First-principles data

According to DFT (r2SCAN), PtNi2In (space group I-4m2) has a unit-cell volume of 111.9 Å³ and a number of formula units Z of 2.